Calculated properties

Q: What does HSE06 + spin-orbit coupling give for holes in Pb7SnTe8 (Fm-3m)?
A: The absolute Seebeck coefficient S(T = 900 K) at doping level N = 1e+18 cm⁻³ is -36 uV/K, the absolute Seebeck coefficient S(T = 900 K) at doping level N = 1e+19 cm⁻³ is 54 uV/K, the absolute Seebeck coefficient S(T = 900 K) at doping level N = 1e+20 cm⁻³ is 236 uV/K and the absolute Seebeck coefficient S(T = 900 K) at doping level N = 1e+21 cm⁻³ is 102 uV/K.

Task: estimate the r2SCAN with HSE06 band edges result for In(i) in alpha-CuInSe2 (remark: further charges may be stable).
Answer: (+1/0) defect level above the top of the valence band 0.75 eV and donor ionization energy (+1/0) 0.01 eV

Task: estimate the r2SCAN+U result for orthorhombic TiVO4 (C222_1, #20).
Answer: effective mass of electrons 0.65 m₀

Q: What does r2SCAN give for tetragonal MgMoRh6 (P4/mmm, #123)?
A: The volume-normalized absorption cross section of a small nanosphere in water (400–700 nm) is 6.9 μm²/μm³ and the volume-normalized absorption cross section of a small nanosphere in water (700–1350 nm) is 2.5 μm²/μm³.